Compound  Symmetry  Functional  Result
Tl2Hg2PdCl8  C2/m  r2SCAN+rVV10  closest Pd–Cl contact distance 2.31 Å; closest Hg–Cl contact distance 2.34 Å; closest Tl–Cl contact distance 3.22 Å
W2CuAl5  P4/mmm  r²SCAN  nearest-neighbour spacing d(Al–Al) 2.66 Å; closest W–Al contact distance 2.66 Å; closest W–Cu contact distance 2.66 Å